Within PET-OMAD-S (machine-learned potential), Cs3Rb3Bi2 (P3m1) is found to have a unit cell volume (8 atoms) of 420.2 Å³ and a volume per atom of 52.52 Å³. Within r²SCAN, CaPtAl4Ge2 (R-3m) is found to have a volume of the unit cell (hexagonal axes) of 476.1 Å³ and a number of atoms in the cell of 24. rock-salt holmium nitride was studied in MACE-MPA-0 (machine-learned potential), where its volume of the unit cell equals 115.8 Å³, its number of formula units Z equals 4 and its volume per atom equals 14.48 Å³. Within r²SCAN, cubic STO (Pm-3m) is found to have a conventional cell volume of 59.65 Å³ and a number of atoms in the cell of 5. Nb2VC (P63/mmc) was studied in SevenNet-l3i5 (machine-learned potential), where its unit cell volume equals 114.9 Å³ and its number of formula units Z equals 2. Within r²SCAN, VRh2 (Pnma) is found to have a unit-cell volume (12 atoms) of 163.3 Å³. RaAg2SnS4 (Ama2) was studied in r²SCAN, where its volume of the conventional unit cell (Z = 4) equals 861.8 Å³. CoSn (P63/mmc) was studied in r²SCAN, where its unit cell volume (Z = 2) equals 69.01 Å³.